Simulation summary

formula  space group  theory  inverse screening length μ [Å⁻¹]
zinc-blende gallium mononitride  F-43m  a fit to the RPA's screening (on r²SCAN's bands)  1.42